Computed values

Within r2SCAN+rVV10, trigonal TlSrPuBr6 (No. 163) is found to have a net magnetic moment per formula unit of 5.00 μB.
triclinic Na3Co3Te2O12 (No. 2) was studied in r2SCAN+rVV10 (remark: the magnetic order is undecided), where its net magnetic moment per formula unit equals 4.0 μB.
EuAu5Ga (I-4m2) was studied in DFT-r2SCAN, where its net magnetic moment per formula unit equals 6.96 μB.
Within DFT-r2SCAN, Ti3VCrN5 (R3m) (remark: another spin order may be lower) is found to have a net magnetic moment per formula unit of 3.62 μB.
Within r2SCAN+rVV10, Sr2GeO4 (P21/c) is found to have a net magnetic moment per formula unit of 0.00 μB.
Ti2Mo2CN3 (P3m1) was studied in DFT (LDA) (remark: doubtful), where its net magnetic moment per formula unit equals 0.00 μB.
CsNaPO3F (P21/m) was studied in DFT-r2SCAN, where its net magnetic moment per formula unit equals 0.00 μB.
Within DFT-HSE06, orthorhombic YMoO3 (No. 62) is found to have a net magnetic moment per formula unit of 0.00 μB.
rhombohedral HfZrC2 (No. 166) was studied in DFT-r2SCAN, where its net magnetic moment per formula unit equals 0.00 μB.
Within vdW-DF, trigonal Cu2ZnHfO4 (No. 164) is found to have a net magnetic moment per formula unit of 0.00 μB.
orthorhombic CdInMoO4 (No. 74) was studied in r2SCAN+U, where its net magnetic moment per formula unit equals 0.00 μB.
Within B3LYP, Cu3TaSe4 (P-43m) is found to have a net magnetic moment per formula unit of 0.00 μB.
Within DFT-r2SCAN, rhombohedral Y4Se3S3 (No. 155) is found to have a net magnetic moment per formula unit of 0.00 μB.
Within DFT-HSE06, CoAl2O4 spinel is found to have a net magnetic moment per formula unit of 0.00 μB.
Within DFT-r2SCAN, tetragonal AcMgAl3 (No. 119) is found to have a net magnetic moment per formula unit of 0.00 μB.
Within DFT-r2SCAN, hexagonal Li2BaPb3 (No. 191) is found to have a net magnetic moment per formula unit of 0.00 μB.
NaLiAl2Te4 (I-4) was studied in DFT-r2SCAN, where its net magnetic moment per formula unit equals 0.00 μB.
Within r2SCAN+U, Ruddlesden–Popper Sr2FeO3F is found to have a net magnetic moment per formula unit of 0.00 μB.
Within DFT-PBEsol, monoclinic VNb2TaO8 (No. 10) (remark: another spin order may be lower) is found to have a net magnetic moment per formula unit of 2.39 μB.
tetragonal MgPNS2 (No. 76) was studied in r2SCAN+rVV10, where its net magnetic moment per formula unit equals 0.00 μB.
Within DFT-r2SCAN, trigonal BiPdTeO6 (No. 163) is found to have a net magnetic moment per formula unit of 0.00 μB.
tetragonal HfNb5Ge6Sb5Te (No. 99) was studied in DFT-r2SCAN, where its net magnetic moment per formula unit equals 0.00 μB.
RbNiCl3 (P63/mmc) was studied in DFT-r2SCAN (remark: other calculations of this phase find no net moment), where its net magnetic moment per formula unit equals 2.0 μB.
monoclinic VSnS4 (No. 10) was studied in HSEsol (remark: another spin order may be lower), where its net magnetic moment per formula unit equals 1.03 μB.